{"formula": "Sr5GaSi2", "sg": "I4/mcm", "xc": "DFT-r2SCAN", "ΔE_hull [meV atom⁻¹]": 25, "atomisation energy per atom [eV atom⁻¹]": 3.09, "DOS(EF) [per eV per atom]": 0.43, "bare Sommerfeld coefficient [mJ/(mol K²)]": 8.16, "volumetric mass density [g/cc]": 3.48}
{"formula": "La4In2O", "sg": "I4/mmm", "xc": "DFT-r2SCAN", "ΔE_hull [meV atom⁻¹]": 82, "atomisation energy per atom [eV atom⁻¹]": 4.58, "DOS(EF) [per eV per atom]": 0.40, "bare Sommerfeld coefficient [mJ/(mol K²)]": 6.51, "volumetric mass density [g/cc]": 6.27}
{"formula": "MgNi2Ga2", "sg": "P-3m1", "xc": "DFT-r2SCAN", "ΔE_hull [meV atom⁻¹]": 71, "atomisation energy per atom [eV atom⁻¹]": 3.66, "DOS(EF) [per eV per atom]": 0.43, "bare Sommerfeld coefficient [mJ/(mol K²)]": 5.05, "volumetric mass density [g/cc]": 6.51}
{"formula": "Ba5Ca3", "sg": "P4/mmm", "xc": "DFT-r2SCAN", "ΔE_hull [meV atom⁻¹]": 13, "atomisation energy per atom [eV atom⁻¹]": 2.04, "DOS(EF) [per eV per atom]": 0.72, "bare Sommerfeld coefficient [mJ/(mol K²)]": 13.60, "volumetric mass density [g/cc]": 2.89}